We ran r²SCAN on TaHfW2N4 [Cm] and found that its unit cell volume (32 atoms) is 342.2 Å³.